Task: estimate the r2SCAN meta-GGA result for Rh3CuIn4 (space group I4/mmm).
Answer: interband ε2 (0.5 eV) 70, interband ε2 (0.75 eV) 32, interband ε2 (1 eV) 29, interband ε2 (1.25 eV) 18, interband ε2 (1.5 eV) 15 and interband ε2 (2 eV) 11

Task: estimate the r2SCAN+U result for NH5VSe2O7 (space group P2_1/m).
Answer: electrons per atom (filled shells, N 2p) 4.2, band centre from the valence band top (filled shells, N 2p) -8.59 eV, electrons per atom (filled shells, H 1s) 0.4, band centre from the valence band top (filled shells, H 1s) -8.55 eV, electrons per atom (filled shells, V 3d) 3.0 and band centre from the valence band top (filled shells, V 3d) -3.18 eV

Task: estimate the PET-OMat-S (machine-learned potential) result for CoCuAl2 (space group Fm-3m).
Answer: lowest optical phonon at the zone centre (negative if imaginary) 150.9 cm⁻¹

Task: estimate the r2SCAN+U result for NaCrVF6 (space group P-31c).
Answer: magnetisation 0.61 T

Q: What does HSE06 hybrid DFT give for Ca2CuAs2 (space group C2/m)?
A: The calculated band gap is 0.0 eV.

Task: estimate the DFT-LDA result for NiCu (space group P3m1) (under an applied pressure of 2 GPa).
Answer: magnetic moment 0.2 μB per atom

Q: What does r2SCAN meta-GGA give for Sc2RhGa (space group P4/mmm)?
A: The field gradient Vzz (Sc) is 1.87 ×10²¹ V/m², the field gradient's asymmetry (Sc) is 0.96, the quadrupole coupling size (Sc) is 9.94 MHz, the highest NQR line (Sc) is 1.92 MHz, the field gradient Vzz (Rh) is 1.62 ×10²¹ V/m² and the field gradient's asymmetry (Rh) is 0.00.

Q: What does r2SCAN meta-GGA give for the (001) facet of Ag2Zn (space group I4/mmm) (Ag-terminated, with Zn beneath)?
A: The work function is 4.2 eV.